{"formula": "AlGd3O (100) surface", "sg": "Pm-3m", "xc": "the study of adsorption in HSE06+D4 (starting from r2SCAN's structures)", "adsorption energy of H by HSE06+D4 [eV]": -1.02}
{"formula": "MoNbBC (010) surface", "sg": "Cmcm", "xc": "the study of adsorption in HSE06+D4 (starting from r2SCAN's structures)", "adsorption energy of H by HSE06+D4 [eV]": 0.05}
{"formula": "Al2Mo (011) surface", "sg": "Fddd", "xc": "the study of adsorption in HSE06+D4 (starting from r2SCAN's structures)", "adsorption energy of H by HSE06+D4 [eV]": -1.09, "adsorption energy of S by HSE06+D4 [eV]": -2.65, "adsorption energy of H less that of S by HSE06+D4 [eV]": 1.56}
{"formula": "Ga2Mg2Te5 (0001) surface", "sg": "P-3m1", "xc": "the study of adsorption in HSE06+D4 (starting from r2SCAN+rVV10's structures)", "remark": "at this coverage", "adsorption energy of H by HSE06+D4 [eV]": 1.51}
{"formula": "NiO", "sg": "Fm-3m", "case": "(100) surface, slab: large", "xc": "the study of adsorption in HSE06+D4 (starting from r2SCAN's structures)", "adsorption energy of H by HSE06+D4 [eV]": 1.07}